First-principles data

| formula | symmetry | method | result |
|---|---|---|---|
| Ti4PdZn | P4/mmm | r2SCAN+rVV10 | cell volume (Z = 1) 94.98 Å³ |
| BeZn₃S₄ | I4̄2m | r²SCAN | cell volume 290.3 Å³; number of formula units Z 2 |
| MgLaRhSi2 | F222 | r2SCAN+SOC | cell volume 377.1 Å³; number of formula units Z 4; volume per atom 18.86 Å³ |
| Li2GeWSe6 | R3 | PET-OMat-S (machine-learned potential) | cell volume (hexagonal axes, 30 atoms) 699.9 Å³; volume per atom 23.33 Å³ |
| SnGe₂C | R3m | LDA | cell volume (hexagonal axes, Z = 3) 220.5 Å³; volume per atom 18.37 Å³ |
| KAg(CN)₂ | P3̄1c | HSE06 | cell volume (Z = 6) 873.0 Å³ |
| Ba₂PtCuSb₂ | P6̄m2 | PET-OMAD-S (machine-learned potential) | cell volume 171.5 Å³; number of atoms in the cell 6 |
| NaLi7HfO6 | P1 | PBE | cell volume (Z = 1) 146.1 Å³ |